When ZrTi₆N₇ in No. 148 is calculated with r²SCAN, the net magnetic moment is 0.00 μB per formula unit.
When AcThNi4 in P4/nmm is calculated with r²SCAN, the net magnetic moment is 0.00 μB per formula unit.
When Cd₂Hf(CN₂)N₂ in No. 164 is calculated with r²SCAN, the net magnetic moment is 0.00 μB per formula unit.
We ran r2SCANh on Zn20BeS20 in P1 and found that its net magnetic moment is 0.00 μB per formula unit.
When lutetium digermanate (Lu₂Ge₂O₇) in No. 12 is calculated with HSE06, the net magnetic moment is 0.00 μB per formula unit.
We ran r²SCAN on Cu₂RhO₂F in No. 12 and found that its net magnetic moment is 0.00 μB per formula unit.
We ran vdW-DF2 on Cs2LiCrBr6 in P-3m1 (remark: other calculations of this phase find no net moment) and found that its net magnetic moment is 3.0 μB per formula unit.
We ran r²SCAN on Rb₂Pt₃S₄ in No. 69 and found that its net magnetic moment is 0.00 μB per formula unit.
We ran HSE06 on Al₂SnO₅ in No. 58 and found that its net magnetic moment is 0.00 μB per formula unit.
When LaYNi2C4 in Amm2 is calculated with r²SCAN, the net magnetic moment is 0.00 μB per formula unit.
When Tl₂Cu₂US₄ in No. 12 is calculated with r²SCAN, the net magnetic moment is 2.00 μB per formula unit.
When Co₃CuIn₄ in No. 156 is calculated with rVV10 (remark: another spin order may be lower), the net magnetic moment is 4.81 μB per formula unit.
We ran r²SCAN on garnet Li₃Nd₃Te₂O₁₂ (remark: 4f moments left out) and found that its net magnetic moment is 0.00 μB per formula unit.
When TbMn₄Au in No. 216 is calculated with HSE06 (remark: not the ground state), the net magnetic moment is 20.58 μB per formula unit.
When vanadium tribromide (VBr₃) in No. 15 is calculated with r2SCAN+U+rVV10, the net magnetic moment is 0.00 μB per formula unit.
When orthorhombic neodymium manganite is calculated with r²SCAN (remark: 4f moments left out), the net magnetic moment is 4.0 μB per formula unit.
When GaSi2As in I-42d is calculated with HSE06, the net magnetic moment is 0.00 μB per formula unit.
When La₈RuAg₂C in No. 2 is calculated with r²SCAN, the net magnetic moment is 0.92 μB per formula unit.
When Ge2Te3 in R-3 is calculated with HSE06+D3, the net magnetic moment is 0.00 μB per formula unit.
When Cd2ZnBeS4 in I-4 is calculated with r2SCAN+rVV10, the net magnetic moment is 0.00 μB per formula unit.
When lanthanum tritelluride (LaTe₃) in No. 63 is calculated with optB86b-vdW, the net magnetic moment is 0.00 μB per formula unit.
When Ba₂Pt₂Sn in No. 43 is calculated with r²SCAN, the net magnetic moment is 0.00 μB per formula unit.
We ran PBEsol on Co₂Ag₃Cu in No. 156 (remark: another spin order may be lower) and found that its net magnetic moment is 3.44 μB per formula unit.
When CuMnO3F in C2/m is calculated with r2SCAN+U+rVV10, the net magnetic moment is 3.0 μB per formula unit.
We ran r²SCAN on BC₂N in No. 160 and found that its net magnetic moment is 0.00 μB per formula unit.
We ran r²SCAN on CsBaInTe₃ in No. 63 and found that its net magnetic moment is 0.00 μB per formula unit.
We ran PBEsol on Hf₃VN₄ in No. 221 (remark: not the ground state) and found that its net magnetic moment is 1.94 μB per formula unit.
We ran PBEsol on PtPdNiGa in No. 47 and found that its net magnetic moment is 0.55 μB per formula unit.
When Sr₃CoN₃ in No. 176 is calculated with r²SCAN, the net magnetic moment is 0.00 μB per formula unit.
We ran r²SCAN on Sr(PF₆)F in No. 14 and found that its net magnetic moment is 0.00 μB per formula unit.
When AgCuF₃ in No. 14 is calculated with r2SCAN+U+rVV10, the net magnetic moment is 0.00 μB per formula unit.
When NbWMoO₉ in No. 156 is calculated with HSE06 (remark: another spin order may be lower), the net magnetic moment is 1.00 μB per formula unit.